{"compound": "rhombohedral BiLiF₆", "space_group": "R3̄", "method": "r2SCAN meta-GGA", "mean phonon frequency (Li) [cm-1]": 321, "mean phonon frequency (Bi) [cm-1]": 153, "mean phonon frequency (F) [cm-1]": 289}
{"compound": "thio-LISICON Li₄GeS₄", "method": "r2SCAN meta-GGA", "mean phonon frequency (Li) [cm-1]": 294, "mean phonon frequency (Ge) [cm-1]": 211, "mean phonon frequency (S) [cm-1]": 229}
{"compound": "monoclinic ZnC₄O₄·2H₂O", "space_group": "C2/c", "method": "r2SCAN meta-GGA", "mean phonon frequency (Zn) [cm-1]": 154, "mean phonon frequency (H) [cm-1]": 1688, "mean phonon frequency (C) [cm-1]": 855, "mean phonon frequency (O) [cm-1]": 464}
{"compound": "NaHoGeO4", "space_group": "Pnma", "method": "r2SCAN meta-GGA", "mean phonon frequency (Na) [cm-1]": 203, "mean phonon frequency (Ho) [cm-1]": 139, "mean phonon frequency (Ge) [cm-1]": 300, "mean phonon frequency (O) [cm-1]": 445}
{"compound": "monoclinic Ba₆Te₅Se", "space_group": "C2/m", "method": "r2SCAN+rVV10", "mean phonon frequency (Ba) [cm-1]": 82, "mean phonon frequency (Te) [cm-1]": 84, "mean phonon frequency (Se) [cm-1]": 98}
{"compound": "orthorhombic PtBa₂H₆", "space_group": "Cmce", "method": "r2SCAN meta-GGA", "mean phonon frequency (Ba) [cm-1]": 87, "mean phonon frequency (Pt) [cm-1]": 76, "mean phonon frequency (H) [cm-1]": 974}
{"compound": "trigonal In₂Sc₄O₉", "space_group": "P3̄c1", "method": "r2SCAN meta-GGA", "mean phonon frequency (Sc) [cm-1]": 284, "mean phonon frequency (In) [cm-1]": 172, "mean phonon frequency (O) [cm-1]": 422}
{"compound": "rhombohedral Ag₃YTe₃", "space_group": "R3̄", "method": "r2SCAN+rVV10", "mean phonon frequency (Ag) [cm-1]": 73, "mean phonon frequency (Y) [cm-1]": 115, "mean phonon frequency (Te) [cm-1]": 105}
{"compound": "orthorhombic AgCs₂I₃", "space_group": "Pnma", "method": "r2SCAN+rVV10", "mean phonon frequency (Cs) [cm-1]": 55, "mean phonon frequency (Ag) [cm-1]": 66, "mean phonon frequency (I) [cm-1]": 65}
{"compound": "orthorhombic GaLa₃OS₅", "space_group": "Pnma", "method": "r2SCAN meta-GGA", "mean phonon frequency (La) [cm-1]": 115, "mean phonon frequency (Ga) [cm-1]": 182, "mean phonon frequency (O) [cm-1]": 333, "mean phonon frequency (S) [cm-1]": 226}
{"compound": "Ag2MgGeS4", "space_group": "Pmn21", "method": "r2SCAN meta-GGA", "mean phonon frequency (Ag) [cm-1]": 69, "mean phonon frequency (Mg) [cm-1]": 243, "mean phonon frequency (Ge) [cm-1]": 206, "mean phonon frequency (S) [cm-1]": 251}
{"compound": "B2 ZnRh", "method": "r2SCAN meta-GGA", "mean phonon frequency (Rh) [cm-1]": 151, "mean phonon frequency (Zn) [cm-1]": 187}
{"compound": "monoclinic TaLaO₄", "space_group": "C2/c", "method": "r2SCAN meta-GGA", "mean phonon frequency (La) [cm-1]": 141, "mean phonon frequency (Ta) [cm-1]": 181, "mean phonon frequency (O) [cm-1]": 431}
{"compound": "triclinic SrFe₂P₄O₁₄", "space_group": "P1̄", "method": "r2SCAN+U", "mean phonon frequency (Sr) [cm-1]": 107, "mean phonon frequency (Fe) [cm-1]": 255, "mean phonon frequency (P) [cm-1]": 641, "mean phonon frequency (O) [cm-1]": 520}
{"compound": "HgCd3Se4", "space_group": "P-43m", "method": "r2SCAN+rVV10", "mean phonon frequency (Hg) [cm-1]": 58, "mean phonon frequency (Cd) [cm-1]": 99, "mean phonon frequency (Se) [cm-1]": 148}